DFT results

DFT (PBEsol) gives BaCa2Si6 (R-3, No. 148) a conventional cell volume (hexagonal axes) of 601.3 Å³, a number of formula units Z of 3 and a volume per atom of 22.27 Å³. rev-vdW-DF2 predicts that HfSiTe (P4/nmm, No. 129) has a cell volume (Z = 2) of 131.6 Å³. HSE06 hybrid DFT predicts that WTiSn2S8 (C2/m, No. 12) has a unit cell volume (24 atoms) of 539.4 Å³. r2SCAN meta-GGA predicts that Zr4AuAs (P4/mcc) has a cell volume of 246.1 Å³, a number of atoms in the cell of 12 and a volume per atom of 20.51 Å³.